Compound & Symmetry & Theory & Unit-cell volume (4 atoms) [Å³] \\
\hline
Ga2PAs & P3m1 & GFN1-xTB (tight binding) & 92.68 \\